DFT results

3R-MoTe2 (space group R3m) | r²SCAN+D4 | volume of the unit cell (hexagonal axes, 9 atoms) 234.3 Å³
MoO2Br2 (space group Cc) | rVV10 | volume of the unit cell (20 atoms) 453.6 Å³
Sc3IrRhGe (space group I4/mmm) | r2SCAN meta-GGA | unit cell volume 418.9 Å³ | number of formula units Z 4 | volume per atom 17.45 Å³
ThCo4Sn (space group F-43m) | r2SCAN meta-GGA | volume of the conventional unit cell 380.4 Å³ | number of formula units Z 4 | volume per atom 15.85 Å³
CuAuO2 (space group R-3m) | DFT (PBEsol) (remark: doubtful) | unit cell volume (hexagonal axes, 12 atoms) 140.4 Å³
diamond-cubic Ge | WC | volume of the conventional unit cell (8 atoms) 184.1 Å³ | volume per atom 23.01 Å³
Si5C3 (space group P-4m2) | WC | unit cell volume 105.4 Å³ | number of formula units Z 1 | volume per atom 13.17 Å³
Cu2BeO3 (space group P-4m2) | r2SCAN meta-GGA | unit-cell volume 112.1 Å³ | number of atoms in the cell 12
DyPd2In (space group Fm-3m) | r2SCAN meta-GGA | unit cell volume 306.1 Å³ | number of atoms in the cell 16
TlCl (space group Fm-3m) | PET-OMAD-S (machine-learned potential) | volume of the unit cell (Z = 4) 253.7 Å³
BaAl4O7 (space group Pnma) | r2SCAN meta-GGA | conventional cell volume (48 atoms) 648.0 Å³ | volume per atom 13.50 Å³
TaNSe (space group P21/c) | DFT (PBE) | volume of the unit cell 181.7 Å³ | number of formula units Z 4
Cu3PtNi2 (space group P3m1) | HSEsol | volume of the unit cell (Z = 1) 72.50 Å³
K2WCl4I2 (space group I4/mmm) | r2SCAN meta-GGA | unit cell volume 565.2 Å³ | number of atoms in the cell 18
NaBaP (space group P4/nmm) | r2SCAN meta-GGA | cell volume V 170.3 Å³ | number of formula units Z 2
Mn7ThO12 (space group Pm) | r2SCAN meta-GGA | cell volume 208.0 Å³ | number of formula units Z 1
ScRh6AsP3 (space group P-6) | DFT (PBE) | volume of the unit cell 161.9 Å³ | number of atoms in the cell 11
NbMoN (space group Pmn21) | PET-OMAD-S (machine-learned potential) | volume of the conventional unit cell 74.77 Å³ | number of formula units Z 2
Rb3HI2 (space group P4/mmm) | DFT-LDA | volume of the conventional unit cell 262.9 Å³ | number of formula units Z 1
TiV2O4 (space group Pnma) | r²SCAN+U | cell volume V (28 atoms) 321.7 Å³ | volume per atom 11.49 Å³
Sc6YN7 (space group R-3m) | DFT (PBE) | volume of the unit cell (hexagonal axes, 42 atoms) 501.2 Å³
KS8 (space group I-4m2) | MS-B86bl | volume of the conventional unit cell (Z = 2) 651.5 Å³
Tl2(C3H6)(B12H12) (space group P1) | r²SCAN+rVV10 | volume of the unit cell (Z = 1) 324.4 Å³
Pt3Cd3Ga2 (space group Pmm2) | PET-OMat-S (machine-learned potential) | volume of the unit cell (8 atoms) 149.9 Å³